{"formula": "alpha-aluminum(III) oxide", "sg": "R-3c", "case": "substitutional zinc on the aluminum site (ZnAl)", "xc": "HSE06 hybrid DFT", "remark": "further charges may be stable", "emission bandwidth at room temperature for electron capture by a center of charge 0 [eV]": 0.64}